Calculated properties

With r2SCAN+rVV10, we obtain for UCuRbSe4 (P21/m, No. 11) a density of states at the Fermi level with spin-orbit coupling of 0.21 per eV per atom.